Compound & Space group & Method & Result \\
\hline
Mg6Zn5In & Imm2 & DFT (r2SCAN) & conventional cell volume 462.2 Å³; number of atoms in the cell 24 \\
ferroelectric sodium nitrite & - & DFT (PBEsol) & unit cell volume 106.1 Å³; number of atoms in the cell 8 \\
1T-HfTe2 & P-3m1 & HSE06+D3(BJ) & unit cell volume 84.21 Å³; number of atoms in the cell 3 \\
VWN2 & Pmm2 & LAK & cell volume 38.36 Å³; number of atoms in the cell 4 \\
Lu6NbO12 & R-3 & DFT (r2SCAN) & unit cell volume (hexagonal axes) 725.2 Å³; number of atoms in the cell 57 \\
AgPtO3 & C2/m & DFT (r2SCAN) & cell volume V 295.8 Å³; number of atoms in the cell 20; volume per atom 14.79 Å³ \\
ZrTi3Se6Te2 & P3m1 & r2SCAN+rVV10 & cell volume 293.0 Å³; number of atoms in the cell 12; volume per atom 24.42 Å³ \\
CaIr2In7 & I4/mmm & DFT (r2SCAN) & volume of the conventional unit cell (Z = 2) 455.5 Å³; volume per atom 22.78 Å³ \\
CdZn3O4 & Amm2 & DFT (PBEsol) & conventional cell volume 214.4 Å³; number of formula units Z 2; volume per atom 13.40 Å³ \\
CuCd2GaS4 & I-4 & DFT (r2SCAN) & unit cell volume (16 atoms) 347.7 Å³ \\
Ge2SSe & Pmc2_1 & DFT (LDA) & volume of the conventional unit cell (8 atoms) 160.9 Å³ \\
TaNb3Se8 & P2/m & SevenNet-l3i5 (machine-learned potential) & cell volume V 269.7 Å³; number of formula units Z 1 \\